HfTaNb4 [C2/m, monoclinic]
functional: r2SCAN
CIE L*: 76
color coordinate a*: 5
CIE 1976 b* coordinate: 0.00
CIELAB chroma C*: 5

Ni3CuGe2 [Imma]
functional: r2SCAN
CIE L*: 77
color coordinate a*: -1
CIE 1976 b* coordinate: 7
CIELAB chroma C*: 7

Mg2Cu2Zn [C2/c, monoclinic]
functional: r2SCAN
CIE L*: 91
color coordinate a*: 0.00
CIE 1976 b* coordinate: 4
CIELAB chroma C*: 4

BaAgAu2Zn [I-4m2, tetragonal]
functional: r2SCAN
CIE L*: 84
color coordinate a*: -2
CIE 1976 b* coordinate: 6
CIELAB chroma C*: 7

Mg5Rh4Cu [P4/mmm, tetragonal]
functional: r2SCAN
CIE L*: 82
color coordinate a*: -1
CIE 1976 b* coordinate: 3
CIELAB chroma C*: 3

ScHf3N [Pmn21, orthorhombic]
functional: r2SCAN
CIE L*: 75
color coordinate a*: 0.00
CIE 1976 b* coordinate: -1
CIELAB chroma C*: 1

Sc2GaBi [Cmcm, orthorhombic]
functional: r2SCAN
CIE L*: 75
color coordinate a*: 0.00
CIE 1976 b* coordinate: 7
CIELAB chroma C*: 7

Li8CdTl3 [Cm]
functional: r2SCAN
CIE L*: 78
color coordinate a*: 7
CIE 1976 b* coordinate: 10
CIELAB chroma C*: 12

BaAu4In2Ga [R-3m]
functional: r2SCAN
CIE L*: 87
color coordinate a*: -4
CIE 1976 b* coordinate: 1
CIELAB chroma C*: 4

LaRhAu [P21/c, monoclinic]
functional: r2SCAN
CIE L*: 77
color coordinate a*: 0.00
CIE 1976 b* coordinate: 3
CIELAB chroma C*: 3

Sr2InSn2 [C2/m, monoclinic]
functional: r2SCAN
CIE L*: 77
color coordinate a*: -2
CIE 1976 b* coordinate: -5
CIELAB chroma C*: 6

Pt3Ga4 [C2/m]
functional: r2SCAN
CIE L*: 78
color coordinate a*: 0.00
CIE 1976 b* coordinate: -2
CIELAB chroma C*: 3

Ba2Pt4Ga3Sb [P-4m2, tetragonal]
functional: r2SCAN
CIE L*: 83
color coordinate a*: -4
CIE 1976 b* coordinate: 13
CIELAB chroma C*: 14

NiRh2Zn [P4/mmm, tetragonal]
functional: r2SCAN
CIE L*: 83
color coordinate a*: 5
CIE 1976 b* coordinate: 1
CIELAB chroma C*: 5

BaCaMg2In4 [R-3m, rhombohedral]
functional: r2SCAN
CIE L*: 86
color coordinate a*: -3
CIE 1976 b* coordinate: 3
CIELAB chroma C*: 4

BaCu2Zn5 [Immm, orthorhombic]
functional: r2SCAN
CIE L*: 90
color coordinate a*: -1
CIE 1976 b* coordinate: 4
CIELAB chroma C*: 4